First-principles data

## amorphous Al58Si25Ti11La6 oxide
r²SCAN+rVV10 results
remark: a learned potential made the glass
vibrational entropy at 300 K: 1.74 k_B per atom
zero-point energy: 90.8 meV/atom

## amorphous Si80Y14Mg6 oxynitride with 50% N
r²SCAN+rVV10 results
remark: a learned potential made the glass
vibrational entropy at 300 K: 1.58 k_B per atom
zero-point energy: 101 meV/atom

## Ge-Se-Te glass (40 at.% Se and 17 at.% Te, balance Ge)
r²SCAN+rVV10 results
remark: a learned potential made the glass
vibrational entropy at 300 K: 5.00 k_B per atom
zero-point energy: 25.3 meV/atom

## Si-Zr-La-O glass (cation ratio Si:Zr:La = 38:36:26)
r²SCAN+rVV10 results
remark: a learned potential made the glass
vibrational entropy at 300 K: 2.24 k_B per atom
zero-point energy: 78.4 meV/atom